Compound, Symmetry, Case, Functional, Remark, Substitutional energy [eV]
rubidium potassium calcium antimonide (RbKCa₂Sb₂), "P4mm, No. 99", "point defect Sr_Rb, 1/4 substitution", DFT (LDA), doubtful, 0.28
VPt₃ intermetallic, "Pm3̄m, No. 221", "point defect Ti_V, 1/8 substitution", hybrid DFT (HSE06), doubtful: it includes the strain energy of another functional's geometry, -1.33
trirutile-type MgTa₂O₆, -, "point defect Ru_Ta, 1/8 substitution", DFT (r2SCAN), -, 7.57
ZrNi₂Al₅ intermetallic, "C2/m, No. 12", "point defect Sc_Zr, 1/4 substitution", vdW-DF, doubtful: it includes the strain energy of another functional's geometry, 0.24
tin platinum sulfide (Sn₄PtS₁₀), "P3̄m1, No. 164", "point defect Sb_S (site 3 of 5), 1/30 substitution", r²SCAN+D3(BJ), -, 2.48
β-MoGe2, I4/mmm, "Ag substituting for Ge, 1 in 18", OFR2, doubtful: it includes the strain energy of another functional's geometry, 1.80
NbRuCu, I4mm, "Ta substituting for Nb, 1 in 9", rev-vdW-DF2, doubtful: it includes the strain energy of another functional's geometry, -0.21
strontium germanide (SrGe₂), "R3̄m, No. 166", "point defect Sn_Ge (site 1 of 2), 1/16 substitution", TPSS, doubtful: it includes the strain energy of another functional's geometry, 0.00
magnesium platinum phosphide (MgPt₅P), "P4/mmm, No. 123", "point defect Cl_P, 1/4 substitution", DFT (PBEsol), -, 4.58
W2Ag2CuAl3, P4mm, "V substituting for W (next to 4 Ag, 4 Al and 4 Cu), 1 in 8", GAM, doubtful: it includes the strain energy of another functional's geometry, -1.44
La2Cd2PSbO2, P4mm, "N substituting for O, 1 in 8", SevenNet-0 (machine-learned potential), -, 3.93
Hf₅Fe₂Au intermetallic, "I4/mcm, No. 140", "point defect Zr_Hf (14-fold site), 1/20 substitution", DFT (r2SCAN), -, 0.13
CaAu₂In intermetallic, "Fm3̄m, No. 225", "point defect Hg_Au, 1/16 substitution", hybrid DFT (HSE06), -, 0.33
scandium indium nitride (Sc₄In₃N₇), "Imm2, No. 44", "point defect O_N (site 3 of 7), 1/14 substitution", hybrid DFT (HSE06), doubtful: it includes the strain energy of another functional's geometry, -2.11
Zr₂N₂Se, "P6₃/mmc, No. 194", "point defect Si_N, 1/16 substitution", r²SCAN+D3(BJ)-ATM, -, 6.81
Y₅Zn₂Bi intermetallic, "I4/mcm, No. 140", "point defect Li_Zn, 1/8 substitution", DFT (r2SCAN), -, 1.39